DFT results

HSE06 run on InAs₃O₉ [Cc] finished: ε_∞ = 2.88, refractive index = 1.70, double refraction = 0.026, electronic zero-frequency reflectivity R(0) = 0.067, clamped-ion polarisability = 17.6 Å³ per formula unit